Calculated properties

Task: estimate the r2SCAN+rVV10 result for C8H4Cl12CuN6 (P-1).
Answer: electron mass (at 13° from [10−1]) 42 m_e

Q: What does r2SCAN give for Rh7Ga (Fm-3m)?
A: The density is 11.95 g/cm³, the energy above competing phases is 2 meV/atom, the cohesive energy is 5.30 eV/atom and the states at Fermi level is 0.91 per eV per atom.

Task: estimate the r2SCAN result for BiPd4Mn4Sb3 (P-43m).
Answer: net magnetic moment 1.40 μB/atom

Task: estimate the r2SCAN with HSE06 band edges result for Cl_O in TiMg6O8 (Fm-3m) (site 24e at 0.23 0 0).
Answer: transition level above valence band (+1/0) 4.45 eV and transition level below conduction band (+1/0) 1.02 eV

Task: estimate the r2SCAN result for CsCaP (P4/nmm) (+0.5% biaxial strain in the (001) plane).
Answer: strain normal to the (001) plane -0.422 %

Q: What does r2SCAN with spin–orbit coupling give for mobile electrons in Nb2Ba2O7 (Cmc21)?
A: The Seebeck coefficient at 900 K (doping 1e+18 per cm³) is -728 μV/K, the Seebeck coefficient at 900 K (doping 1e+19 per cm³) is -530 μV/K, the Seebeck coefficient at 900 K (doping 1e+20 per cm³) is -334 μV/K and the Seebeck coefficient at 900 K (doping 1e+21 per cm³) is -154 μV/K.

Task: estimate the r2SCAN result for AlIrFeTa (F-43m).
Answer: states at the Fermi level per eV per atom of its element (Ta 5d) 0.22, states at the Fermi level per eV per atom of its element (Fe 3d) 0.42, states at the Fermi level per eV per atom of its element (Ir 5d) 0.22 and states at the Fermi level per eV per atom of its element (Al 3p) 0.14

Q: What does r2SCAN give for SnAs2Se4 (Cmcm)?
A: The nearest neighbours (As–Se) is 2.54 Å and the nearest neighbours (Sn–Se) is 2.69 Å.

Task: estimate the r2SCAN with HSE06 band edges result for P vacancy in Ga7AlP8 (F-43m) (site 16e at 0.88 0.88 0.88, in the growth that favours it most) (remark: further charges may be stable).
Answer: formation energy with Fermi level at valence band top (charge +3) 1.22 eV, formation energy with Fermi level at valence band top (charge +2) 1.48 eV, formation energy with Fermi level at valence band top (charge +1) 1.62 eV, formation energy with Fermi level at valence band top (charge 0) 2.84 eV, formation energy with Fermi level at valence band top (charge -1) 4.17 eV and formation energy with Fermi level at valence band top (charge -2) 6.06 eV

Task: estimate the r2SCAN with HSE06 band edges result for In_Ag in InAgS2 (Pna21) (in the growth that favours it most).
Answer: formation energy with Fermi level at valence band top (charge +2) -1.29 eV and formation energy with Fermi level at valence band top (charge 0) 1.58 eV

Q: What does r2SCAN+U give for Ni9O13 (C2/m)?
A: The theoretical least direct gap is 1.27 eV.

Task: estimate the HSE06 result for CuPdNi2N (P4/mmm).
Answer: sizes of the largest moments within atomic spheres (Ni) 0.95 μB and sizes of the largest moments within atomic spheres (Pd) 0.22 μB

Q: What does r2SCAN give for NiCu2SiS4 (Fmm2) (at 300 K)?
A: The lattice thermal conductivity within one 100 nm grain (a) is 3.5 W/(m K), the lattice thermal conductivity within one 100 nm grain (b) is 3.7 W/(m K) and the lattice thermal conductivity within one 100 nm grain (c) is 2.8 W/(m K).

Task: estimate the PET-OMAD-S (machine-learned potential) result for Nb2Ru (P-3m1) (at 4 GPa).
Answer: lowest optical phonon at the zone centre (negative if imaginary) 159.4 cm⁻¹

Task: estimate the PBEsol result for AlMn2WB4 (Pmmm) (on the lattice of CrMn2AlB4).
Answer: longitudinal speed of sound in a polycrystal 8.109 km/s, transverse speed of sound in a polycrystal 4.549 km/s and elastic Debye temperature 745.2 K

Task: estimate the r2SCAN result for AlZnY2 (P4/mmm).
Answer: phonon-limited resistivity at 300 K 33.6 μΩ cm